Simulation summary

[DFT-PBEsol] orthorhombic PtZr3N [Cmcm, No. 63]: electronic density of states near the Fermi level (within about 0.4 eV) = 0.573 states/eV per atom
[DFT-HSE06] MgFe6P4 [P-6m2]: electronic density of states near the Fermi level (within about 0.4 eV) = 0.248 states/eV per atom, Hill shear modulus = 157.3 GPa, Young's modulus E in the Hill approximation = 387.3 GPa, stiffness matrix element C11 = 456.8 GPa, stiffness matrix element C12 = 122.1 GPa, stiffness matrix element C13 = 149.1 GPa
[SCAN+rVV10] tetragonal Ir2FeMnHf4 [P4/mmm, No. 123], 1/1 superlattice: electronic density of states near the Fermi level (within about 0.4 eV) = 0.347 states/eV per atom, DOS spin polarization near E_F = 30.52 %, max. atomic spin moment m_s = 1.554 μ_B
[DFT-HSE06] trigonal CuAg2 [P3m1, No. 156], palladium incorporated on the silver sublattice (site 6 of 6), sublattice concentration 1/24: electronic density of states near the Fermi level (within about 0.4 eV) = 0.226 states/eV per atom
[vdW-DF] YSc2N3 [P-3m1]: electronic density of states near the Fermi level (within about 0.4 eV) = 0.031 states/eV per atom
[optB88-vdW] trigonal MoWNb2Se8 [P3m1, No. 156]: electronic density of states near the Fermi level (within about 0.4 eV) = 0.405 states/eV per atom
[DFT-r2SCAN] tetragonal SnIn4Ni15 [P4/mmm, No. 123], gallium incorporated on the indium sublattice (site 2 of 2), 25% Ga-doped: electronic density of states near the Fermi level (within about 0.4 eV) = 0.710 states/eV per atom, DOS spin polarization near E_F = -47.47 %, net μ_spin per cell = 4.008 μ_B, max. atomic spin moment m_s = 0.461 μ_B
[PBEsol+SOC] tetragonal Tl3Fe [P42/mnm, No. 136]: electronic density of states near the Fermi level (within about 0.4 eV) = 0.612 states/eV per atom, max. atomic spin moment m_s = 2.515 μ_B, maximum magnitude of the site-projected orbital moment = 0.125 μ_B
[DFT-r2SCAN] rock-salt TaC, chromium incorporated on the tantalum sublattice, sublattice concentration 1/16: electronic density of states near the Fermi level (within about 0.4 eV) = 0.316 states/eV per atom, DOS spin polarization near E_F = 4.65 %, max. atomic spin moment m_s = 2.279 μ_B
[DFT-r2SCAN] trigonal Al2Ni3Mn [P-3m1, No. 164]: electronic density of states near the Fermi level (within about 0.4 eV) = 0.511 states/eV per atom, DOS spin polarization near E_F = -24.41 %, max. atomic spin moment m_s = 3.715 μ_B
[r2SCAN+D3(BJ)] monoclinic Zr2Hf2SeS4Te3 [Pm, No. 6]: electronic density of states near the Fermi level (within about 0.4 eV) = 0.152 states/eV per atom, highest zone-center phonon frequency of the computed cell = 311.1 cm⁻¹
[vdW-DF] monoclinic Ni3PdTi2HfSb4 [Pm, No. 6]: electronic density of states near the Fermi level (within about 0.4 eV) = 0.480 states/eV per atom